Computed values

The (10-10) surface of MgCN2 in R-3m (7.5 Å film) was studied in HISS (remark: doubtful: it includes the strain energy of another functional's geometry), where its specific surface energy equals 1.47 J/m2.